First-principles data

With DFT (r2SCAN), we obtain for amorphous SiCaON (34.3 at.% Si, 7.5 at.% Ca, 22.1 at.% O and 36.1 at.% N) (remark: a learned potential made the glass) a dielectric constant κ (static) of 9.237.

With DFT (r2SCAN), we obtain for amorphous hafnium magnesium oxide (Mg/(Hf+Mg) = 0.2) (remark: a learned potential made the glass) a dielectric constant κ (static) of 20.0.